formula; space group; theory; remark; result
LaMg4Zn; P-62m, #189; r2SCAN; -; "E_hull 2 meV per atom; cohesive energy 2.22 eV per atom; Fermi-level density of states 0.38 per eV per atom; bare linear specific-heat coefficient γb 5.40 mJ/(mol K²); crystal density 3.49 g/cm3"
NbRhPt; Cmcm, #63; r2SCAN; -; "E_hull 35 meV per atom; cohesive energy 6.49 eV per atom; Fermi-level density of states 0.72 per eV per atom; bare linear specific-heat coefficient γb 5.07 mJ/(mol K²); crystal density 13.95 g/cm3; ΔHf (incl. SOC) -0.631 eV per atom"
Ti6PdBi; Pm-3, #200; r2SCAN; -; "E_hull 18 meV per atom; cohesive energy 4.56 eV per atom; Fermi-level density of states 0.70 per eV per atom; bare linear specific-heat coefficient γb 13.12 mJ/(mol K²); crystal density 7.25 g/cm3; ΔHf (incl. SOC) -0.232 eV per atom"
BaZnSn2; Cmcm; r2SCAN; -; "E_hull 15 meV per atom; cohesive energy 3.05 eV per atom; Fermi-level density of states 0.25 per eV per atom; bare linear specific-heat coefficient γb 2.36 mJ/(mol K²); crystal density 6.27 g/cm3; ΔHf (incl. SOC) -0.539 eV per atom"
La2Ag3Ga; Pmm2, #25; r2SCAN; -; "E_hull 23 meV per atom; cohesive energy 3.63 eV per atom; Fermi-level density of states 0.65 per eV per atom; bare linear specific-heat coefficient γb 9.24 mJ/(mol K²); crystal density 7.64 g/cm3"
CrTaS4; P2/m, #10; r²SCAN+rVV10; -; "E_hull 12 meV per atom; cohesive energy 5.14 eV per atom; Fermi-level density of states 0.05 per eV per atom; bare linear specific-heat coefficient γb 0.66 mJ/(mol K²); crystal density 5.03 g/cm3; ΔHf (incl. SOC) -1.070 eV per atom"
Fe6NiP4; P-6m2, #187; r2SCAN; -; "E_hull 107 meV per atom; cohesive energy 4.47 eV per atom; Fermi-level density of states 0.51 per eV per atom; bare linear specific-heat coefficient γb 13.2 mJ/(mol K²); crystal density 6.86 g/cm3"
Ni8SiAs2; C2/m; r2SCAN; -; "E_hull 36 meV per atom; cohesive energy 4.59 eV per atom; Fermi-level density of states 0.56 per eV per atom; bare linear specific-heat coefficient γb 14.5 mJ/(mol K²); crystal density 8.57 g/cm3"
Sr2BiZnO5; Cmc21, #36; r2SCAN; -; "E_hull 78 meV per atom; cohesive energy 4.47 eV per atom; Fermi-level density of states 0.20 per eV per atom; bare linear specific-heat coefficient γb 4.32 mJ/(mol K²); crystal density 6.77 g/cm3; ΔHf (incl. SOC) -2.020 eV per atom"
La2Y4Sn3O2; I4/mmm, #139; r2SCAN; -; "E_hull 48 meV per atom; cohesive energy 5.36 eV per atom; Fermi-level density of states 0.44 per eV per atom; bare linear specific-heat coefficient γb 11.3 mJ/(mol K²); crystal density 5.99 g/cm3; ΔHf (incl. SOC) -1.746 eV per atom"
NbZnGa2; P4/mmm, #123; r2SCAN; -; "E_hull 95 meV per atom; cohesive energy 3.63 eV per atom; Fermi-level density of states 0.41 per eV per atom; bare linear specific-heat coefficient γb 3.92 mJ/(mol K²); crystal density 8.06 g/cm3"
Pt2SbSe3; P-3m1, #164; r2SCAN; -; "E_hull 89 meV per atom; cohesive energy 3.97 eV per atom; Fermi-level density of states 0.31 per eV per atom; bare linear specific-heat coefficient γb 4.38 mJ/(mol K²); crystal density 9.63 g/cm3; ΔHf (incl. SOC) -0.377 eV per atom"
Ca3IrN3; P63/m, #176; r2SCAN; -; "E_hull 48 meV per atom; cohesive energy 4.75 eV per atom; Fermi-level density of states 0.48 per eV per atom; bare linear specific-heat coefficient γb 7.84 mJ/(mol K²); crystal density 5.15 g/cm3; ΔHf (incl. SOC) -0.788 eV per atom"
CaPd4AuSn2; R-3m, #166; r2SCAN; -; "E_hull 107 meV per atom; cohesive energy 4.08 eV per atom; Fermi-level density of states 0.35 per eV per atom; bare linear specific-heat coefficient γb 6.64 mJ/(mol K²); crystal density 10.39 g/cm3; ΔHf (incl. SOC) -0.523 eV per atom"
MgIrIn4; Pmma, #51; r2SCAN; -; "E_hull 28 meV per atom; cohesive energy 3.30 eV per atom; Fermi-level density of states 0.30 per eV per atom; bare linear specific-heat coefficient γb 4.26 mJ/(mol K²); crystal density 8.39 g/cm3; ΔHf (incl. SOC) -0.222 eV per atom"
CuAu6Zn8; R-3; r2SCAN; -; "E_hull 34 meV per atom; cohesive energy 2.59 eV per atom; Fermi-level density of states 0.30 per eV per atom; bare linear specific-heat coefficient γb 10.6 mJ/(mol K²); crystal density 11.48 g/cm3; ΔHf (incl. SOC) -0.192 eV per atom"
PdRh2Se4; Fd-3m, #227; r2SCAN; -; "E_hull 2 meV per atom; cohesive energy 4.06 eV per atom; Fermi-level density of states 0.46 per eV per atom; bare linear specific-heat coefficient γb 7.56 mJ/(mol K²); crystal density 7.42 g/cm3"
La4Pd12Ga; Im-3m, #229; r2SCAN; -; "E_hull 0.0 meV per atom; cohesive energy 4.85 eV per atom; Fermi-level density of states 0.24 per eV per atom; bare linear specific-heat coefficient γb 9.7 mJ/(mol K²); crystal density 9.93 g/cm3"
Mn2CoSb; Imm2; r2SCAN; -; "E_hull 215 meV per atom; cohesive energy 3.43 eV per atom; Fermi-level density of states 0.57 per eV per atom; bare linear specific-heat coefficient γb 5.40 mJ/(mol K²); crystal density 7.96 g/cm3; ΔHf (incl. SOC) 0.002 eV per atom"
LaPd2Si; Cmcm, #63; r2SCAN; -; "E_hull 80 meV per atom; cohesive energy 5.07 eV per atom; Fermi-level density of states 0.59 per eV per atom; bare linear specific-heat coefficient γb 5.56 mJ/(mol K²); crystal density 8.08 g/cm3"
CrAl2; Cmcm, #63; r2SCAN; -; "E_hull 84 meV per atom; cohesive energy 3.68 eV per atom; Fermi-level density of states 0.29 per eV per atom; bare linear specific-heat coefficient γb 2.04 mJ/(mol K²); crystal density 4.15 g/cm3"
Ag3HfS4; P-43m, #215; r²SCAN+rVV10; -; "E_hull 208 meV per atom; cohesive energy 4.10 eV per atom; Fermi-level density of states 0.70 per eV per atom; bare linear specific-heat coefficient γb 13.28 mJ/(mol K²); crystal density 4.74 g/cm3; ΔHf (incl. SOC) -0.539 eV per atom"
NdGdOs2P2O2; P4mm, #99; r2SCAN; 4f levels left out; "E_hull 1 meV per atom; Fermi-level density of states 0.19 per eV per atom; bare linear specific-heat coefficient γb 3.52 mJ/(mol K²); crystal density 9.79 g/cm3; net magnetic moment excluding Nd 4f moments 0.00 μB per formula unit"
Hf3FeRh2GaAl2; Imm2, #44; r2SCAN; -; "E_hull 63 meV per atom; cohesive energy 5.66 eV per atom; Fermi-level density of states 0.39 per eV per atom; bare linear specific-heat coefficient γb 8.28 mJ/(mol K²); crystal density 10.36 g/cm3; ΔHf (incl. SOC) -0.701 eV per atom"